DFT-PBEsol gives gallium (R-3m) (at p = 3 GPa) a minimum optical phonon frequency ω$_{min}$ at the Γ point (imaginary modes negative) of 17.85 cm^-1.

DFT-PBEsol gives TiZn$_{2}$Si (titanium zinc silicide) (P4/mmm) (-1% (001) biaxial strain) a minimum optical phonon frequency ω$_{min}$ at the Γ point (imaginary modes negative) of 159.7 cm^-1.

DFT-PBEsol gives the Hf-Fe-In compound HfFe$_{2}$In (P4/mmm) a minimum optical phonon frequency ω$_{min}$ at the Γ point (imaginary modes negative) of 116.0 cm^-1.

DFT-PBEsol gives K$_{3}$Cu$_{3}$P$_{2}$ (potassium copper phosphide) (R-3m) (at p = 2 GPa) a minimum optical phonon frequency ω$_{min}$ at the Γ point (imaginary modes negative) of 94.77 cm^-1.